Compound & Symmetry & Theory & Remark & Result \\
\hline
MgCo$_2$Si$_4$O$_{10}$F$_2$ & C2/m & r²SCAN+U+rVV10 & the magnetic order is undecided & net moment 6.00 μB/formula unit \\
Ti$_3$MoN$_4$ & Pm$\bar{3}$m & DFT (r2SCAN) & - & net magnetic moment 0.00 μB/formula unit \\
VCo$_3$Al$_2$ & P4/mmm & DFT (LDA) & other calculations of this phase find no net moment & magnetic moment 1.26 μB/formula unit \\
BaMnWO$_6$ & P312 & DFT (PBEsol) & - & net magnetic moment 3.00 μB per formula unit \\
CaMnO3 & Pnma & hybrid DFT (HSE06) & - & total magnetic moment 0.00 μB per formula unit \\
K$_2$MoBr$_5$ & P4/mmm & r²SCAN+rVV10 & - & net moment per formula unit 0.00 μB \\
CsRb2CrF7 & P4/mbm & DFT (r2SCAN) & another spin order may be lower & magnetic moment 2.00 μB per formula unit \\
MoFe$_2$Al & Fm$\bar{3}$m & DFT (PBE) & not the ground state & magnetic moment 0.83 μB/formula unit \\
Zr$_2$S$_3$ & P6$_3$22 & DFT (PBE) & - & magnetic moment per formula unit 0.57 μB \\
Zr$_3$PbH & Pm$\bar{3}$m & DFT (r2SCAN) & - & net magnetisation per formula unit 0.77 μB \\
Y3Pd2 & R-3 & DFT (r2SCAN) & - & total spin moment 0.00 μB/formula unit \\
HgBiAs & C2/m & r²SCAN+rVV10 & - & total spin moment per formula unit 0.00 μB \\
FeNi & Pm$\bar{3}$m & DFT (LDA) & - & total magnetic moment 3.40 μB/formula unit \\
CaGdPTe & R3m & AM05+U & another spin order may be lower & magnetic moment 7.0 μB/formula unit \\
Ti$_2$NbC$_3$ & P$\bar{3}$m1 & DFT (r2SCAN) & - & total spin moment per formula unit 0.00 μB \\
potassium hexatitanate & C2/m & r²SCAN+rVV10 & - & net magnetic moment 0.00 μB/formula unit \\
Fe$_4$AlGe & C2/m & DFT (r2SCAN) & - & total magnetic moment 10.04 μB/formula unit \\
LaAuCdAs$_2$ & P3m1 & r²SCAN+rVV10 & - & total spin moment 0.00 μB per formula unit \\
K5AuSb2 & R-3m & r²SCAN+rVV10 & - & total magnetic moment 0.00 μB per formula unit \\
NaFeCoAs$_2$ & P2$_1$/m & DFT (PBE) & - & net magnetic moment 0.00 μB per formula unit \\
BaMnO2 & Pnma & r²SCAN+U & - & total spin moment 0.00 μB/formula unit \\
CaZrMoH$_6$ & F$\bar{4}$3m & DFT (r2SCAN) & - & total spin moment 0.00 μB per formula unit \\
FeNbCl6 & C2 & r²SCAN+U & the magnetic order is undecided & magnetic moment 0.00 μB per formula unit \\
LiBiCu2O4 & P4/nmm & DFT (r2SCAN) & - & total magnetic moment per formula unit 0.00 μB \\